First-principles data

At the r2SCAN+rVV10 level, amorphous C51Si31H18 at 2.512 g/cm³ (remark: a learned potential made the glass; this method failed its lab check; its conductivities tend to be low) shows an AF thermal conductivity at 100 K of 0.424 W/m-K, an AF thermal conductivity at 150 K of 0.675 W/m-K, an AF thermal conductivity at 200 K of 0.858 W/m-K, an AF thermal conductivity at 250 K of 0.987 W/m-K, an AF thermal conductivity at 400 K of 1.19 W/m-K and an AF thermal conductivity at 500 K of 1.26 W/m-K. At the r2SCAN meta-GGA level, CePdSn in P-62m shows a V_zz at the Sn nucleus of 10.4 ×10²¹ V/m² and a η of the EFG at Sn of 0.11. At the HSE06 hybrid DFT level, CuZrTiSe4 in Imma shows a largest unsigned sphere-projected magnetic moment among titanium sites of 0.83 μ_B. According to r2SCAN meta-GGA, Nd2ReC2 in Pnma (remark: 4f levels left out) has a computed energy band gap of 0.00 eV. According to r2SCAN meta-GGA, Ag3AsSe4 in I-42m has a net magnetization of 0.00 μB per atom. At the r2SCAN+rVV10 level, OsO2F3 in P21/c shows a convex hull distance ΔE_hull of 22 meV per atom, a cohesion energy of 4.37 eV atom⁻¹, a crystal density of 5.98 g/cm^3 and a DFT+SOC formation energy of -1.552 eV atom⁻¹. According to r2SCAN meta-GGA, Ti2PtCu3 in Fddd has a Ti 3d orbital occupancy per atom of 3.0, a mean energy of the filled titanium 3d states measured from the Fermi level of -2.19 eV, a Pt 5d orbital occupancy per atom of 8.9, a mean energy of the filled platinum 5d states measured from the Fermi level of -4.31 eV, a Cu 3d orbital occupancy per atom of 9.7 and a mean energy of the filled copper 3d states measured from the Fermi level of -3.44 eV. At the r2SCAN meta-GGA level, NaYbSiO4 in Pnma (temperature: 600 K) shows a median mean free path of heat-carrying phonons of 17 nm, a thermal-conductivity-weighted median phonon group velocity of 2.8 km/s and a median lifetime of heat-carrying phonons of 6.2 ps. At the r2SCAN+rVV10 level, Au3TaTe4 in P-43m shows a G of 17.7 GPa, an elastic modulus (E) of 44.9 GPa, a negative ratio of transverse to axial strain of 0.27, a crystal density of 8.88 g/cm^3, an incompressibility K of 32.4 GPa and a Ranganathan–Ostoja-Starzewski anisotropy index of 0.00. At the r2SCAN with HSE06 band edges level, an oxygen vacancy in Sr2ScGaO5 in Ima2 (Wyck. 8c, x/a = 0.01, y/b = 0.75, z/c = 0.25) (remark: further charges may be stable) shows an emission FWHM at 300 K for hole capture in charge state +1 of 0.63 eV. At the r2SCAN+rVV10 level, Rb3ScAs2 in Ibam shows a pressure coefficient of the band gap dE_g/dP of 162 meV/GPa, a computed band-gap deformation potential dE_g/d ln V of -2.98 eV, a computed direct-gap volume deformation potential a_V of -2.98 eV and an incompressibility K of 18.4 GPa. According to r2SCAN+U, CaMnO2 in Pmmn (temperature: 300 K) has a 50% quantile of the κ_L-weighted phonon frequency distribution for a 100 nm grain size of 114 cm-1 and a 90% quantile of the κ_L-weighted phonon frequency distribution for a 100 nm grain size of 346 cm-1. According to r2SCAN+rVV10 with HSE06 band edges, the tetragonal AgYTe2 (001)/cubic C (100) interface has an E_v(AgYTe2) - E_v(C) of 0.56 eV and an E_c(AgYTe2) - E_c(C) of -3.31 eV. At the r2SCAN+rVV10 level, hexagonal Ho (10-10) deposited on 1:2 ordered perovskite Ba3MgNb2O9 (01-11) (remark: this method failed a lab check: work of separation) shows a work of separation (WoS) of 2.53 J/m2. At the r2SCAN meta-GGA level, Sc2TaRu5Si2 in P4/mbm shows a V_zz at the Sc nucleus of -2.29 ×10²¹ V/m², a η of the EFG at Sc of 0.59, a magnitude of e²qQ/h at the Sc site of 12.2 MHz, a Sc NQR frequency ν_NQR (highest line) of 2.51 MHz, a V_zz at the Ta nucleus of -3.46 ×10²¹ V/m² and a η of the EFG at Ta of 0.00. According to r2SCAN with HSE06 band edges, a molybdenum vacancy in strontium magnesium molybdenum oxide in I4/m (remark: further charges may be stable) has a ZPL energy for hole capture by the -2 charge state of 1.94 eV.